Simulation summary

compound	space group	functional	computed E_gap [eV]
CaLaCuSn	F-43m	DFT-HSE06	0.0
Cs2N3Cl	P4/mbm	DFT-HSE06	5.2
Mg2ScMoO6	P1	DFT-HSE06	1.9
TiW3Fe8	P3m1	DFT-r2SCAN	0.0